Ti3Pb [Pm-3n] was studied in LDA (remark: doubtful: it includes the strain energy of another functional's geometry), where its formation energy equals -0.11 eV atom⁻¹.
Electrons in hexagonal Rb3Sb [P63/mmc] was studied in HSE06 + spin-orbit coupling, where its S (300 K, doping 1e+18 cm⁻³) equals -260 uV/K, its S (300 K, doping 1e+19 cm⁻³) equals -100 uV/K and its S (300 K, doping 1e+20 cm⁻³) equals -29 uV/K.
Within rVV10, a sheet of HgGaTeI [P3m1] (3 layers) is found to have an energy of cleavage of 0.38 J/m2.
Within the RPA on formation and cohesion (on r2SCAN's orbitals), KLi2Sb [Pmmn] is found to have a formation energy from exact exchange plus RPA correlation (EXX+RPA) of -0.684 eV atom⁻¹.
MgIn11 [P4/mmm] was studied in r2SCAN, where its average QTAIM atomic volume of Mg equals 8.6 Å³ and its average QTAIM atomic volume of In equals 27.2 Å³.
In0.75Ga0.25As/In0.3125Al0.6875As0.9375P0.0625 on In0.25Al0.75As(001) was studied in HSE06 + spin-orbit coupling, where its conduction band step from In0.75Ga0.25As to In0.3125Al0.6875As0.9375P0.0625 equals 0.959 eV, its valence band step from In0.3125Al0.6875As0.9375P0.0625 to In0.75Ga0.25As equals 0.499 eV, its calculated Eg(In0.75Ga0.25As) equals 0.468 eV and its calculated Eg(In0.3125Al0.6875As0.9375P0.0625) equals 1.93 eV.
N at an interstitial site (N_i) in a-Al2MgO4 was studied in HSE06 (remark: this method missed its lab check; a learned potential made the glass; often inside a band), where its σ[ε_vert(0→-1) − E_VBM] over sites equals 0.50 eV and its σ[ε_vert(-2→-3) − E_VBM] over sites equals 0.34 eV.
Within r2SCAN, a (10-10)-oriented WC-type molybdenum mononitride surface [P-6m2] (Mo termination above N and, on the other side, N termination above Mo) is found to have a surface energy averaged over both terminations of 1.72 J/m2 and a mean direction-averaged surface stress (tensile positive) of 4.2 N/m.
Within r2SCAN+rVV10, K2SrMgCl6 [P2_1/c] is found to have an absolute value of the nuclear quadrupole coupling constant of strontium of 3.92 MHz, a maximum strontium nuclear quadrupole resonance (NQR) frequency of 0.610 MHz, an electric field gradient (EFG) Vzz at magnesium nuclei of 0.185 ×10²¹ V/m², an EFG asymmetry (Mg) of 0.40, an absolute value of the nuclear quadrupole coupling constant of magnesium of 0.888 MHz and a maximum magnesium nuclear quadrupole resonance (NQR) frequency of 0.259 MHz.
amorphous Sc1O0.91N0.39 on Ge was studied in dielectric-dependent PBE0 (remark: a learned potential made the glass; this method failed its lab check), where its calculated forbidden gap width of the dielectric equals 3.968 eV.
Within an estimate of Ce³⁺'s light (r2SCAN+U ΔSCF and a learned potential's force constants), CaAl2S4 (calcium thioaluminate) [I422] is found to have a Ce(III) luminescence Stokes shift (est.) of 0.07 eV and an estimated bandwidth of each component of the Ce³⁺ emission doublet at 300 K of 103 meV.
Within r2SCAN+U, SrLaMnFeO6 [Cm] is found to have a Curie temp. of 159 K, a magnetic ordering temperature in the mean-field approximation of 313 K, a TCW of 244 K and a magnon energy bandwidth of 114 meV.
ScAuGe [P6_3mc] was studied in r2SCAN, where its occupation n_4p per Ge atom equals 3.4 and its DOS-weighted average of E − EF over occupied Ge 4p states equals -4.00 eV.
The 119Sn Mössbauer spectrum of La4IrSn [P2_1/m] was studied in r2SCAN, where its isomer shift (IS) at the Sn site relative to CaSnO3 or SnO2 equals 1.94 mm/s.
ZnP [Pbca] was studied in HSE06 + spin-orbit coupling, where its thermoelectric power of the undoped crystal parallel to the a axis at 900 K equals -89 uV/K, its undoped thermopower at 900 K with ∇T along b equals -480 uV/K and its Seebeck tensor component Scc at 900 K without doping equals 72 uV/K.
Within r2SCAN, CaYbH2Cl2 [P4mm] is found to have a Ca RMS displacement per axis at 0 K of 0.052 Å, an Yb RMS displacement per axis at 0 K of 0.036 Å, a H RMS displacement per axis at 0 K of 0.134 Å and a Cl RMS displacement per axis at 0 K of 0.056 Å.